Computed values

* orthorhombic Ta<sub>2</sub>VB<sub>4</sub> (Immm, orthorhombic): mBEEF unit-cell volume 135.1 Å³, number of formula units Z 2
* rhombohedral Sb<sub>2</sub>SeCl (R-3m, rhombohedral): r2SCAN+rVV10 unit-cell volume (hexagonal axes, 24 atoms) 706.8 Å³
* orthorhombic La<sub>2</sub>HfO<sub>5</sub> (Pnma, orthorhombic): DFT-r2SCAN unit-cell volume 524.5 Å³, number of formula units Z 4
* cubic NbRhZn<sub>2</sub> (Fm-3m, cubic): DFT-r2SCAN unit-cell volume 230.7 Å³, number of formula units Z 4
* orthorhombic LaBiS<sub>3</sub> (Pnma, orthorhombic): DFT-r2SCAN unit-cell volume 506.8 Å³, number of formula units Z 4
* VNiIr2 (R-3m): DFT-r2SCAN unit-cell volume (hexagonal axes) 470.2 Å³, number of formula units Z 9
* rhombohedral Cd<sub>2</sub>Zn<sub>3</sub>S<sub>4</sub>Te (R3m, rhombohedral): DFT (LDA) unit-cell volume (hexagonal axes) 671.3 Å³, number of formula units Z 3
* orthorhombic Ga<sub>2</sub>AlAs<sub>3</sub> (Cmc2<sub>1</sub>, orthorhombic): optPBE-vdW unit-cell volume (24 atoms) 574.6 Å³